Calculated properties

Eu2InPd2 (space group C2/c) by DFT (r2SCAN) => conventional cell volume (20 atoms) 482.6 Å³, volume per atom 24.13 Å³